At the r²SCAN level, ZrIrSn [#190] shows a cell volume (18 atoms) of 345.8 Å³ and a volume per atom of 19.21 Å³.